Computed values

Calculations on Ca2Cu2AsBi (Amm2, no. 38) with PET-OMat-S (machine-learned potential) yield a volume of the unit cell (12 atoms) of 273.4 Å³ and a volume per atom of 22.78 Å³.
With GFN1-xTB (tight binding), we obtain for Pb3SeTe2 (P-3m1, no. 164) a volume of the unit cell of 171.8 Å³ and a number of formula units Z of 1.
With PBE, we obtain for Mn2Be17 (R-3m, no. 166) a volume of the unit cell (hexagonal axes) of 474.2 Å³, a number of atoms in the cell of 57 and a volume per atom of 8.320 Å³.
With r2SCAN, we obtain for MgSc2Zn (P4mm) a volume of the unit cell of 84.26 Å³ and a number of formula units Z of 1.
Calculations on SrPb (P4/mmm) with r2SCAN yield a volume of the unit cell (Z = 1) of 67.62 Å³ and a volume per atom of 33.81 Å³.
With PBE+D3(BJ), we obtain for HfTi3N4Cl4 (Cmm2, no. 35) a volume of the unit cell of 412.3 Å³ and a number of atoms in the cell of 24.
With WC, we obtain for L11 NiCu (R-3m, no. 166) a volume of the unit cell (hexagonal axes) of 64.39 Å³, a number of formula units Z of 3 and a volume per atom of 10.73 Å³.
With PET-OMat-S (machine-learned potential), we obtain for purple plague (Al2Au) (Fm-3m, no. 225) a volume of the unit cell of 221.6 Å³ and a number of atoms in the cell of 12.
Calculations on Hg2SnS2Te (Imm2, no. 44) with AM05 yield a volume of the unit cell (12 atoms) of 287.2 Å³.
With HSEsol+SOC, we obtain for Mo3W (Pm-3n, no. 223) a volume of the unit cell of 124.0 Å³ and a number of formula units Z of 2.
Calculations on TaMo (Pm-3m, no. 221) with optB86b-vdW yield a volume of the unit cell (Z = 1) of 33.17 Å³.
Calculations on TiSiO4 (Pmma) with PBE+U yield a volume of the unit cell of 250.4 Å³ and a number of atoms in the cell of 12.